According to optB88-vdW, IrCo in I41/amd has a magnetization M of 0.34 μB per atom.

At the r²SCAN+rVV10 level, BiEuCs in P4/nmm shows a magnetization M of 2.33 μB per atom.

According to r²SCAN+rVV10, Th3Y in Pm-3m has a magnetization M of 0.00 μB per atom.

At the r²SCAN+rVV10 level, PaIn2PbBr8 in P2/m shows a magnetization M of 0.08 μB per atom.

According to r²SCAN+U, Nb2NiO6 in P42/mnm has a magnetization M of 0.00 μB per atom.

According to HSE, Pd4Co2Fe3Mn in Pmm2 has a magnetization M of 1.94 μB per atom.

According to r²SCAN+U+rVV10, MnPb2Cl6 in P42/mnm has a magnetization M of 0.00 μB per atom.

At the HSE06+D3 level, Be4PoTe3 in I-42m shows a magnetization M of 0.00 μB per atom.